Computed values

DFT-r2SCAN gives Cu3Al [I4/mmm] a shear elastic modulus of 44 GPa and a tensile modulus of 120 GPa. As measured, Cu3Al (bcc, Im-3m) has a Young's modulus of 81.4 GPa (polycrystal, 873 K).
DFT-r2SCAN gives CaTe2O5 [P21/c] a shear elastic modulus of 18.6 GPa, a tensile modulus of 46.7 GPa, a Poisson's coefficient ν of 0.25, a density of 4.56 g/cc, a K of 29.8 GPa and an A^U of 1.7.
DFT-r2SCAN gives Co2AlSi [Fm-3m] a shear elastic modulus of 123 GPa, a tensile modulus of 310 GPa, a Poisson's coefficient ν of 0.27, a density of 6.65 g/cc, a K of 222 GPa and an A^U of 0.22.
r2SCAN+rVV10 gives Ca5Sb4 [Cmce] a shear elastic modulus of 21.2 GPa, a tensile modulus of 54.6 GPa, a Poisson's coefficient ν of 0.29, a density of 4.19 g/cc, a K of 42.4 GPa and an A^U of 0.86.
DFT-r2SCAN predicts that SrPtN [P4_2/mmc] has a shear elastic modulus of 48.9 GPa, a tensile modulus of 128 GPa, a Poisson's coefficient ν of 0.30, a density of 8.74 g/cc, a K of 97.8 GPa and an A^U of 2.0.
DFT-r2SCAN predicts that Ca2ZnRhO6 [P21/c] has a shear elastic modulus of 60.9 GPa, a tensile modulus of 161 GPa, a Poisson's coefficient ν of 0.32, a density of 5.01 g/cc, a K of 151 GPa and an A^U of 0.20.
r2SCAN+rVV10 predicts that La5Sb4Br [Immm] has a shear elastic modulus of 30 GPa and a tensile modulus of 76 GPa.
r2SCAN+rVV10 gives CuSbTe [Pnma] a shear elastic modulus of 23.3 GPa, a tensile modulus of 61.1 GPa, a Poisson's coefficient ν of 0.31, a density of 6.20 g/cc, a K of 54.8 GPa and an A^U of 0.78.
DFT-r2SCAN predicts that VGaAl [I4/mmm] has a shear elastic modulus of 55.2 GPa, a tensile modulus of 144 GPa, a Poisson's coefficient ν of 0.31, a density of 5.37 g/cc, a K of 124 GPa and an A^U of 3.3.
r2SCAN+rVV10 gives BaAgScTe3 [P21/m] a shear elastic modulus of 19.4 GPa, a tensile modulus of 49.8 GPa, a Poisson's coefficient ν of 0.29, a density of 6.01 g/cc, a K of 36.6 GPa and an A^U of 1.9.
DFT-r2SCAN predicts that Ni4InSb [Cmcm] has a shear elastic modulus of 69.3 GPa, a tensile modulus of 181 GPa, a Poisson's coefficient ν of 0.30, a density of 9.30 g/cc, a K of 154 GPa and an A^U of 0.21.
r2SCAN+U gives AlCr7O12 [R-3] a shear elastic modulus of 124 GPa and a tensile modulus of 317 GPa.
DFT-r2SCAN gives NdCu4Ag [F-43m] a shear elastic modulus of 36.3 GPa, a tensile modulus of 98.3 GPa, a Poisson's coefficient ν of 0.35, a density of 9.07 g/cc, a K of 112 GPa and an A^U of 0.03.
r2SCAN+rVV10 gives rubidium disulfide (Rb2S2) [P-62m] a shear elastic modulus of 8.3 GPa, a tensile modulus of 21.8 GPa, a Poisson's coefficient ν of 0.31, a density of 2.88 g/cc, a K of 18.9 GPa and an A^U of 0.55. Measurements on Rb2S2 (phase not stated) find a density of 2.79 g/cm³.
DFT-r2SCAN predicts that NbMnB3 [Cmcm] has a shear elastic modulus of 216 GPa, a tensile modulus of 506 GPa, a Poisson's coefficient ν of 0.17, a density of 6.67 g/cc, a K of 256 GPa and an A^U of 0.08.
DFT-r2SCAN predicts that Ba4Nb2O9 [P6_3/m] has a shear elastic modulus of 33.5 GPa, a tensile modulus of 88.2 GPa, a Poisson's coefficient ν of 0.32, a density of 5.49 g/cc, a K of 79.7 GPa and an A^U of 0.09.
DFT-r2SCAN predicts that BaNbRhAs2 [I-4m2] has a shear elastic modulus of 21.0 GPa, a tensile modulus of 57.6 GPa, a Poisson's coefficient ν of 0.37, a density of 7.03 g/cc, a K of 74.9 GPa and an A^U of 0.36.
r2SCAN+U gives LiCrB2O4(OH)2 [C2/c] a shear elastic modulus of 105 GPa and a tensile modulus of 249 GPa.
r2SCAN+rVV10 gives CaPb2O2Br2 [C2/m] a shear elastic modulus of 15.3 GPa, a tensile modulus of 39.1 GPa, a Poisson's coefficient ν of 0.28, a density of 6.45 g/cc, a K of 26.1 GPa and an A^U of 2.3.
DFT-r2SCAN predicts that V12P7 [P-6] has a shear elastic modulus of 115 GPa, a tensile modulus of 292 GPa, a Poisson's coefficient ν of 0.27, a density of 5.75 g/cc, a K of 211 GPa and an A^U of 0.17. In the lab, V12P7 (anti-Th7S12 type, P63/m) shows a density of 5.6 g/cm³ (X-ray diffraction).
DFT-r2SCAN gives Ca5PtAg4 [P4/mmm] a shear elastic modulus of 20.5 GPa, a tensile modulus of 53.5 GPa, a Poisson's coefficient ν of 0.31, a density of 5.72 g/cc, a K of 46.2 GPa and an A^U of 0.15.
DFT-r2SCAN gives La3Mg3AuIn2 [P-62m] a shear elastic modulus of 22.7 GPa, a tensile modulus of 59.4 GPa, a Poisson's coefficient ν of 0.31, a density of 6.11 g/cc, a K of 50.7 GPa and an A^U of 1.5.
DFT-r2SCAN gives Sc3MgIr2 [P4/mmm] a shear elastic modulus of 53 GPa and a tensile modulus of 132 GPa.
DFT-r2SCAN predicts that Ni6GaTe2 [I4mm] has a shear elastic modulus of 49 GPa and a tensile modulus of 130 GPa.